Computed values

Within r2SCAN meta-GGA, Ca2 In1 O6 Os1 (P21/c, no. 14) is found to have a vibrational entropy at 50 K of 11 J/(mol K), a vibrational entropy at 100 K of 48 J/(mol K), a vibrational entropy at 200 K of 132 J/(mol K), a vibrational entropy at 298 K of 204 J/(mol K), a vibrational entropy at 600 K of 357 J/(mol K) and a vibrational entropy at 1000 K of 479 J/(mol K). Within r2SCAN+rVV10, RbLiLa2Se4 (Cmcm) is found to have a vibrational entropy at 50 K of 49.6 J/(mol K), a vibrational entropy at 100 K of 130.4 J/(mol K), a vibrational entropy at 200 K of 244.8 J/(mol K), a vibrational entropy at 298 K of 318.4 J/(mol K), a vibrational entropy at 600 K of 454.4 J/(mol K) and a vibrational entropy at 1000 K of 555.2 J/(mol K). Within r2SCAN+rVV10, Mg3 Mn1 Te4 (P-4m2, no. 115) is found to have a vibrational entropy at 50 K of 60.0 J/(mol K), a vibrational entropy at 100 K of 132.8 J/(mol K), a vibrational entropy at 200 K of 241.6 J/(mol K), a vibrational entropy at 298 K of 314.4 J/(mol K), a vibrational entropy at 600 K of 449.6 J/(mol K) and a vibrational entropy at 1000 K of 550.4 J/(mol K). β-MnTe2O5 was studied in r2SCAN+U, where its vibrational entropy at 50 K equals 20.8 J/(mol K), its vibrational entropy at 100 K equals 62.4 J/(mol K), its vibrational entropy at 200 K equals 137.6 J/(mol K), its vibrational entropy at 298 K equals 196.8 J/(mol K), its vibrational entropy at 600 K equals 319.2 J/(mol K) and its vibrational entropy at 1000 K equals 416.8 J/(mol K).